Task: estimate the PBEsol result for BaPtSi3 (I4mm).
Answer: unit-cell volume (Z = 2) 191.7 Å³

Task: estimate the r2SCANh result for Tl2O3 (Ia-3).
Answer: unit-cell volume 1173 Å³, number of atoms in the cell 80 and volume per atom 14.66 Å³

Task: estimate the HSE06+D3 result for AgCdInS3 (Cc).
Answer: unit-cell volume (Z = 4) 577.4 Å³

Q: What does r2SCAN give for NaBe4As3 (P4/mmm)?
A: The unit-cell volume (Z = 1) is 131.0 Å³ and the volume per atom is 16.37 Å³.

Task: estimate the PBEsol result for rock-salt tin monotelluride (Fm-3m).
Answer: unit-cell volume 248.8 Å³ and number of formula units Z 4

Task: estimate the r2SCAN result for Sn5C3Si2 (Cm).
Answer: unit-cell volume (20 atoms) 404.2 Å³

Q: What does MACE-MPA-0 (machine-learned potential) give for dipotassium hexafluoromanganate (Fm-3m)?
A: The unit-cell volume (36 atoms) is 596.1 Å³ and the volume per atom is 16.56 Å³.

Task: estimate the r2SCAN result for SrBe2As2 (P-3m1).
Answer: unit-cell volume 95.60 Å³ and number of formula units Z 1